DFT results

Ca3RhZn2 [Pnma]; DFT-r2SCAN; ΔH$_f$ -0.4 eV atom⁻¹
NaVSi$_2$O$_6$ [C2/c]; DFT-HSE06; ΔH$_f$ -2.8 eV atom⁻¹
MgZnPbAs$_2$ [P3m1]; DFT-r2SCAN; ΔH$_f$ -0.4 eV atom⁻¹
Sr2ZnInO5 [Cmc21]; DFT-r2SCAN; ΔH$_f$ -2.2 eV atom⁻¹
RhAg$_2$Au$_8$ [C2/m]; DFT-r2SCAN; ΔH$_f$ 0.0 eV atom⁻¹
TaWV$_2$S$_8$ [P3m1]; r²SCAN+rVV10 (remark: doubtful: it includes the strain energy of another functional's geometry); ΔH$_f$ -1.1 eV atom⁻¹
Zn2Cu3Ge [R-3m]; DFT-r2SCAN; ΔH$_f$ 0.1 eV atom⁻¹
Mg$_5$Zn$_{12}$Ga$_2$ [C2/m]; DFT-r2SCAN; ΔH$_f$ 0.0 eV atom⁻¹
HfTiAsSb [P3m1], P3m1 order with 38% unlike pairs; DFT-r2SCAN; ΔH$_f$ -0.8 eV atom⁻¹
Ba$_4$Au$_2$SbP [P2/m]; DFT-r2SCAN; ΔH$_f$ -1.0 eV atom⁻¹
Y$_2$O$_2$Se [P6$_3$/mmc]; DFT-r2SCAN; ΔH$_f$ -3.4 eV atom⁻¹
Pt$_3$AuB [C2/m]; DFT-r2SCAN; ΔH$_f$ -0.2 eV atom⁻¹
Rb2Ag2HfSe4 [C222]; DFT-HSE06; ΔH$_f$ -1.1 eV atom⁻¹
KHf$_4$Nb$_2$N$_9$ [C2/m]; DFT-r2SCAN; ΔH$_f$ -1.5 eV atom⁻¹
Ba$_2$ZnGe$_3$ [Fmmm]; DFT-r2SCAN; ΔH$_f$ -0.6 eV atom⁻¹
Fe$_2$Ni$_9$Ge [P4/mmm]; DFT-PBEsol; ΔH$_f$ -0.2 eV atom⁻¹
BaCdO$_2$ [Pnma]; r²SCAN+rVV10; ΔH$_f$ -2.1 eV atom⁻¹
AgSn$_2$ [Pnnm]; DFT-HSE06 (remark: doubtful: it includes the strain energy of another functional's geometry); ΔH$_f$ 0.2 eV atom⁻¹
AgSn$_2$Te$_3$ [Immm]; DFT-PBEsol; ΔH$_f$ -0.2 eV atom⁻¹
Ba2YAgO4 [P4/mmm]; WC; ΔH$_f$ -2.4 eV atom⁻¹
Li$_2$AgAsS$_4$ [I$\bar{4}$2m]; DFT-r2SCAN; ΔH$_f$ -0.7 eV atom⁻¹
GaAl3BP5 [R3m]; DFT-HSE06 (remark: doubtful: it includes the strain energy of another functional's geometry); ΔH$_f$ -0.5 eV atom⁻¹
ZrNi3B [Pm-3m]; DFT (LDA); ΔH$_f$ -0.4 eV atom⁻¹
KCu5V3O13 [P-1]; DFT-r2SCAN; ΔH$_f$ -1.7 eV atom⁻¹
SrYMnSe$_4$ [P2$_1$/m]; r²SCAN+rVV10; ΔH$_f$ -1.7 eV atom⁻¹
NaYZn2F8 [I422]; DFT-r2SCAN; ΔH$_f$ -3.2 eV atom⁻¹
KGdF$_4$ [Pnma]; DFT-r2SCAN; ΔH$_f$ -4.0 eV atom⁻¹
Y15Pt16AuP16 [Fmm2], no spin; DFT-r2SCAN; ΔH$_f$ -1.4 eV atom⁻¹
CaMgIn [Pnma]; DFT (LDA) (remark: doubtful: it includes the strain energy of another functional's geometry); ΔH$_f$ -0.4 eV atom⁻¹
In$_4$S$_3$ [Pnnm]; DFT-r2SCAN; ΔH$_f$ -0.6 eV atom⁻¹
SrHfPb2O6 [F-43m]; DFT-r2SCAN; ΔH$_f$ -2.3 eV atom⁻¹
Ti$_3$MoCuNi [I4/mmm]; DFT-r2SCAN; ΔH$_f$ -0.2 eV atom⁻¹